Computed values

HSE06 run on Y2C3N6 (C2/m), Be_{C} (site 2 of 2), 1 out of 9 finished: a = 14.26 Å, lattice parameter b = 3.794 Å, lattice parameter c = 5.203 Å, average nearest-neighbor distance at the 2-coordinate dopant site = 1.650 Å, relative change in volume per atom = 0.011 %
r2SCAN with spin–orbit coupling run on Ba2PtO3 (Immm) (remark: The undoped crystal's own electrons and holes change the coefficient by 10 μV/K or more up to 10¹⁸ per cm³ at 300 K, up to 10²⁰ at 600 K and up to 10²⁰ at 900 K, and the second set's often at heavier doping and lower temperature too. Those values, of which some even have their sign reversed, hang on the gap, and on giving electrons and holes the same relaxation time. r2SCAN usually makes a gap too narrow. HSE06 gives these bands a gap of 1.71 eV) finished: thermoelectric power of the undoped crystal at 300 K = -470 μV K⁻¹, thermoelectric power of the undoped crystal at 600 K = -296 μV K⁻¹, thermoelectric power of the undoped crystal at 900 K = -229 μV K⁻¹
HSE06 run on VPd7 (I4/mmm) finished: bulk modulus K = 187 GPa
r2SCAN+U run on Ca2BiCrO6 (Cmc2_1) finished: phonon free energy at 50 K = 61 meV per atom, phonon free energy at 100 K = 59 meV per atom, phonon free energy at 200 K = 48 meV per atom, phonon free energy at 298 K = 29 meV per atom, phonon free energy at 600 K = -67 meV per atom, phonon free energy at 1000 K = -250 meV per atom